Computed values

[PBEsol+D3(BJ)] GaS (R-3m): energy relative to the R3m structure = 7.00 meV/atom
[PET-MAD-S 1.6 (machine-learned potential)] rocksalt CGe: energy relative to the R3m structure = 913.0 meV/atom